Calculated properties

Task: estimate the DFT (r2SCAN) result for LiVRhTl (#216).
Answer: harmonic mean of the directional hole effective masses 0.372 m₀, shear modulus (VRH average) 33.88 GPa, E_Hill 93.94 GPa, single-crystal elastic constant C11 168.4 GPa and single-crystal elastic constant C12 122.2 GPa

Q: What does r2SCAN+rVV10 give for Fm-3m BaF2(110) on P21/c Ba2TiO4(10-1)?
A: The work of separation is 0.878 J/m², the shortest nearest-neighbor distance across the interface is 2.58 Å and the dipole potential step across the interface is -0.384 eV.

Task: estimate the DFT (r2SCAN) result for the (100) Y2Ru surface (#140).
Answer: E_surf 0.90 J/m²

Task: estimate the PET-OMat-S (machine-learned potential) result for ScZn2Ga (#63).
Answer: K_0 80 GPa

Task: estimate the DFT (r2SCAN) result for B2AsSb (#160) (under biaxial strain of +0.8% in the (0001) plane).
Answer: out-of-plane strain ε_⊥ for the (0001) orientation -0.193 %

Q: What does r2SCAN+rVV10 give for Er6PdCl10 (#2) (remark: 4f levels left out)?
A: The calculated E_g (direct) is 0.62 eV.

Task: estimate the DFT (r2SCAN) result for Zn3MnVN4 (#31).
Answer: net magnetization 0.07 μB/atom

Task: estimate the HSE06 + spin-orbit coupling result for holes in the valence band of Ba2Ta2O7 (#74).
Answer: Seebeck coefficient α for a doping density of 1e+18/cm³ at 900 K 787 uV/K, Seebeck coefficient α for a doping density of 1e+19/cm³ at 900 K 589 uV/K, Seebeck coefficient α for a doping density of 1e+20/cm³ at 900 K 391 uV/K and Seebeck coefficient α for a doping density of 1e+21/cm³ at 900 K 196 uV/K

Q: What does hybrid DFT (HSE06) give for Sr replacing Rb (Sr_Rb) in RbBaScSi3O9 (#14) (remark: further charges may be stable)?
A: The (1+/0) defect level above the top of the valence band is 5.84 eV and the donor ionization energy (1+/0) is 0.67 eV.

Task: estimate the hybrid DFT (HSE06) result for SrMgZnSi2 (#119) (remark: without LO-TO splitting).
Answer: ω_max(Γ) 406 1/cm

Q: What does r2SCAN+U give for NdMn2O5 (#55) (at T = 600 K)?
A: The lattice contribution to the thermal conductivity along a within one grain of size 100 nm is 3.0 W/m-K, the lattice thermal conductivity along the b axis within a single 100 nm grain is 4.2 W/m-K and the c-axis lattice thermal conductivity of a single 100 nm grain is 5.1 W/m-K.

Q: What does DFT (r2SCAN) give for BaSr3Pd (#107)?
A: The mean atomic volume is 47.9 Å^3/atom.

Q: What does DFT (r2SCAN) give for AlAs(001) covered by TaIr3?
A: The areal energy density of the interface is 1.16 J/m².

Q: What does DFT (r2SCAN) give for ScPd5Te (#123)?
A: The total DOS at the Fermi energy calculated with SOC is 0.48 per eV per atom.

Q: What does DFT (r2SCAN) give for the (001) HfNbSn surface (#139) (7.6 Å thick layer)?
A: The E_surf is 1.15 J/m².

Task: estimate the r2SCAN + spin-orbit coupling result for Ca3CdON2 (#123).
Answer: SOC-induced valence-band spin splitting 0.00 meV, valence-band spin-splitting constant 0.00 eV Å, magnitude of the conduction-band spin splitting 0.00 meV and conduction band spin splitting parameter α_c 0.00 eV Å